AlInNSb (space group No. 160)
functional: PBE
cell volume V (hexagonal axes, 12 atoms): 267.3 Å³
volume per atom: 22.28 Å³

GaCu₄Lu (space group No. 65)
functional: LDA
unit cell volume (12 atoms): 166.9 Å³

Ca₂STe (space group No. 123)
functional: r²SCAN
conventional cell volume (4 atoms): 112.7 Å³

Sc₃Te₃Se (space group No. 214)
functional: r2SCAN+rVV10
cell volume V: 1473 Å³
number of formula units Z: 8
volume per atom: 26.30 Å³

C₂₅H₂₄AgN₈O₃P (space group No. 1)
functional: r2SCAN+rVV10
unit cell volume (Z = 1): 635.5 Å³

NbTaLi₂O₆ (space group No. 5)
functional: PBEsol
volume of the unit cell: 238.2 Å³
number of formula units Z: 2
volume per atom: 11.91 Å³

Al₂SrTe₄ (space group No. 125)
functional: r²SCAN
conventional cell volume (14 atoms): 473.8 Å³

CuCe₂TlS₄ (space group No. 63)
functional: r²SCAN
cell volume (32 atoms): 811.5 Å³

Ge₃SeTe₂ (space group No. 12)
functional: PBEsol
cell volume: 581.5 Å³
number of atoms in the cell: 24
volume per atom: 24.23 Å³

MgSi₄ (space group No. 87)
functional: LDA
cell volume: 154.1 Å³
number of atoms in the cell: 10

AlGaPSb (space group No. 156)
functional: PBE
volume of the unit cell: 102.5 Å³
number of formula units Z: 1
volume per atom: 25.63 Å³

Al₅N₂P₂As (space group No. 160)
functional: HSE03
volume of the conventional unit cell (hexagonal axes): 496.3 Å³
number of atoms in the cell: 30
volume per atom: 16.54 Å³